First-principles data

M08-HX predicts that Ga2AlP3 in I-4m2 has a calculated direct band gap of 4.526 eV.